Computed values

Crystal	Space group	Theory	Result
LaPtSbO₆	#149	MACE-MPA-0 (machine-learned potential)	volume of the unit cell 128.6 Å³; number of atoms in the cell 9
Zr2TiNbN4	Pmmm	MACE-MPA-0 (machine-learned potential)	volume of the unit cell (8 atoms) 90.84 Å³
MgZnSn₂P₃Sb	#1	r²SCAN+SOC	volume of the unit cell 206.6 Å³; number of formula units Z 1
fluorite-type Al2Cu	Fm-3m	PBE	volume of the unit cell 193.8 Å³; number of formula units Z 4
HfV₂	#139	SevenNet-l3i5 (machine-learned potential)	volume of the unit cell 98.18 Å³; number of formula units Z 2
PtPdNi2	Pmmm	PBE	volume of the unit cell 53.28 Å³; number of formula units Z 1
B₂Al₅P₇	#160	r2SCAN	volume of the unit cell (hexagonal axes, Z = 3) 756.7 Å³
BaPb₃Ca₄Te₈	#139	HSE06	volume of the unit cell 1116 Å³; number of formula units Z 2
Sn₂CdS₃	#139	PBEsol	volume of the unit cell (12 atoms) 271.2 Å³; volume per atom 22.60 Å³
CrWOs6	P-3m1	MACE-MPA-0 (machine-learned potential)	volume of the unit cell (Z = 2) 227.9 Å³
Li₂PbO₃	#15	MACE-MPA-0 (machine-learned potential)	volume of the unit cell (24 atoms) 270.7 Å³; volume per atom 11.28 Å³
TiSnSe4O12	P-1	PBEsol	volume of the unit cell 260.1 Å³; number of formula units Z 1